Within HSE06, hexagonal YHfN (P-6m2) is found to have a unit cell volume (Z = 2) of 105.4 Å³ and a volume per atom of 17.56 Å³. Within r2SCAN, hexagonal KYI₃ (P6₃22) is found to have a cell volume V (10 atoms) of 456.6 Å³. YMnZr2N4 (R3m) was studied in r2SCAN, where its unit cell volume (hexagonal axes, Z = 3) equals 307.9 Å³. K2Li4O3 (P4/nmm) was studied in r2SCAN, where its unit cell volume (Z = 2) equals 205.7 Å³. Within PBEsol, tetragonal V₂N (divanadium nitride) (I4₁/amd) is found to have a unit cell volume (12 atoms) of 125.3 Å³ and a volume per atom of 10.44 Å³. ZnPbBi2 (I-42d) was studied in r2SCAN, where its volume of the unit cell equals 577.4 Å³ and its number of atoms in the cell equals 16. ZrZn3 (P63/mmc) was studied in PBEsol, where its unit cell volume equals 125.7 Å³ and its number of atoms in the cell equals 8. Within PBE, TaO2F (P42/mmc) is found to have a cell volume of 123.0 Å³ and a number of formula units Z of 2.